Simulation summary

We ran DFT (PBEsol) on Ga2In2P3As (Cc) and found that its energy relative to the Cmm2 order is 6.287 meV/atom.